{"compound": "Bi2FeF8", "space_group": "C2/m", "method": "r²SCAN+U shifted to the HSE06 gap", "direct optical absorption onset E_onset at 1 μm⁻¹ [eV]": 4.37, "calculated absorption onset relative to the band gap [eV]": 1.25, "direct optical absorption onset E_onset at 10 μm⁻¹ [eV]": 5.53, "direct optical absorption coefficient α at λ = 589 nm [per μm]": 0.00, "ideal solar conversion efficiency of a 0.5 micron thick PV cell without phonon-assisted absorption [%]": 0.7}